r2SCAN run on Mn2Pd5Au (Pbam) finished: mean Bader charge (Mn) = 0.99 e, mean Bader charge (Pd) = -0.30 e, mean Bader charge (Au) = -0.47 e
r2SCAN run on MgAu2F8 (I-4) finished: mean Bader charge (Mg) = 1.82 e, mean Bader charge (Au) = 1.56 e, mean Bader charge (F) = -0.62 e
r²SCAN+rVV10 run on SnBi (C2/m) finished: mean Bader charge (Sn) = 0.06 e, mean Bader charge (Bi) = -0.06 e
r²SCAN+U run on K2SrCu(NO2)6 (Fmmm) finished: mean Bader charge (K) = 0.92 e, mean Bader charge (Sr) = 1.67 e, mean Bader charge (Cu) = 1.08 e, mean Bader charge (N) = 0.47 e, mean Bader charge (O) = -0.62 e
r2SCAN run on ordered Ba0.25Sr0.5Ca0.25 (F-43m) finished: mean Bader charge (Ba) = 0.53 e, mean Bader charge (Sr) = 0.42 e, mean Bader charge (Ca) = -1.36 e
r²SCAN+rVV10 run on PdPt2Bi4 (C2/m) finished: mean Bader charge (Pd) = -0.36 e, mean Bader charge (Pt) = -0.85 e, mean Bader charge (Bi) = 0.52 e
r²SCAN+U run on Ca2WMoO6 (C2/m) finished: mean Bader charge (Ca) = 1.61 e, mean Bader charge (W) = 2.85 e, mean Bader charge (Mo) = 1.98 e, mean Bader charge (O) = -1.34 e
r2SCAN run on ZrTaOs (Imma) finished: mean Bader charge (Zr) = 1.52 e, mean Bader charge (Ta) = 0.39 e, mean Bader charge (Os) = -1.91 e
r2SCAN run on Ag2Cr3TaS8 (P222_1) finished: mean Bader charge (Ag) = 0.48 e, mean Bader charge (Cr) = 1.40 e, mean Bader charge (Ta) = 2.16 e, mean Bader charge (S) = -0.92 e
r2SCAN run on Ni12AlB5 (Immm) finished: mean Bader charge (Ni) = -0.09 e, mean Bader charge (Al) = 2.03 e, mean Bader charge (B) = -0.18 e
r²SCAN+rVV10 run on KSrCuBr4 (P2_1/m) finished: mean Bader charge (K) = 0.86 e, mean Bader charge (Sr) = 1.59 e, mean Bader charge (Cu) = 0.48 e, mean Bader charge (Br) = -0.73 e
r²SCAN+rVV10 run on Y6Ge2SiTe3 (C2/m) finished: mean Bader charge (Y) = 1.73 e, mean Bader charge (Ge) = -2.08 e, mean Bader charge (Si) = -2.10 e, mean Bader charge (Te) = -1.39 e
r²SCAN+rVV10 run on CsH2F (Pmmn) finished: mean Bader charge (Cs) = 0.89 e, mean Bader charge (H) = 0.00 e, mean Bader charge (F) = -0.89 e
r2SCAN run on BaCd2Si3O9 (P-1) finished: mean Bader charge (Ba) = 1.66 e, mean Bader charge (Cd) = 1.40 e, mean Bader charge (Si) = 3.30 e, mean Bader charge (O) = -1.60 e
r²SCAN+rVV10 run on CdInSnBr5 (C2/c) finished: mean Bader charge (Cd) = 1.03 e, mean Bader charge (In) = 0.77 e, mean Bader charge (Sn) = 1.21 e, mean Bader charge (Br) = -0.60 e
r2SCAN run on Ti5VSb2 (P-4m2) finished: mean Bader charge (Ti) = 0.69 e, mean Bader charge (V) = 0.04 e, mean Bader charge (Sb) = -1.76 e
r²SCAN+rVV10 run on AlNb4Te4Se4 (F-43m) finished: mean Bader charge (Al) = 2.01 e, mean Bader charge (Nb) = 1.32 e, mean Bader charge (Te) = -0.99 e, mean Bader charge (Se) = -0.83 e
r²SCAN+U run on Rb2CoAuO4 (Amm2) finished: mean Bader charge (Rb) = 0.87 e, mean Bader charge (Co) = 1.40 e, mean Bader charge (Au) = 1.04 e, mean Bader charge (O) = -1.05 e
r2SCAN run on Sc2CrAl3 (P6_3/mmc) finished: mean Bader charge (Sc) = 1.40 e, mean Bader charge (Cr) = -0.80 e, mean Bader charge (Al) = -0.67 e
r²SCAN+U run on MgFe2Mo2O8Cl2 (C2/m) finished: mean Bader charge (Mg) = 1.76 e, mean Bader charge (Fe) = 1.52 e, mean Bader charge (Mo) = 2.80 e, mean Bader charge (O) = -1.11 e, mean Bader charge (Cl) = -0.78 e
r2SCAN run on Zr3Ir2Si3 (Cmcm) finished: mean Bader charge (Zr) = 1.53 e, mean Bader charge (Ir) = -1.90 e, mean Bader charge (Si) = -0.26 e
r2SCAN run on Ag3SbF12 (P-1) finished: mean Bader charge (Ag) = 1.41 e, mean Bader charge (Sb) = 3.40 e, mean Bader charge (F) = -0.64 e
r2SCAN run on Ca2PtB10 (Pbam) finished: mean Bader charge (Ca) = 1.53 e, mean Bader charge (Pt) = -0.70 e, mean Bader charge (B) = -0.24 e
r2SCAN run on Ca2InSi2 (Cmmm) finished: mean Bader charge (Ca) = 1.35 e, mean Bader charge (In) = -0.78 e, mean Bader charge (Si) = -0.96 e
r²SCAN+U run on Sr6MnO8 (Fm-3m) finished: mean Bader charge (Sr) = 1.55 e, mean Bader charge (Mn) = 1.95 e, mean Bader charge (O) = -1.41 e
r2SCAN run on Zr10Ge6C (P-31m) finished: mean Bader charge (Zr) = 1.29 e, mean Bader charge (Ge) = -1.79 e, mean Bader charge (C) = -2.10 e
r²SCAN+rVV10 run on C2H2BF3IN (P2_1/c) finished: mean Bader charge (C) = 0.50 e, mean Bader charge (H) = 0.19 e, mean Bader charge (B) = 2.50 e, mean Bader charge (N) = -1.53 e, mean Bader charge (I) = 0.22 e, mean Bader charge (F) = -0.86 e
r2SCAN run on Ca2MnN3 (C2/c) finished: mean Bader charge (Ca) = 1.49 e, mean Bader charge (Mn) = 1.52 e, mean Bader charge (N) = -1.50 e
r2SCAN run on La12InSn3 (P4/mmm) finished: mean Bader charge (La) = 0.61 e, mean Bader charge (In) = -1.77 e, mean Bader charge (Sn) = -1.85 e
r²SCAN+rVV10 run on PuTe3 (Cmcm) finished: mean Bader charge (Pu) = 1.54 e, mean Bader charge (Te) = -0.51 e
r2SCAN run on CuSn2 (Pnma) finished: mean Bader charge (Cu) = -0.29 e, mean Bader charge (Sn) = 0.14 e
r2SCAN run on Sc2TiZn (P4/mmm) finished: mean Bader charge (Sc) = 1.21 e, mean Bader charge (Ti) = -0.96 e, mean Bader charge (Zn) = -1.47 e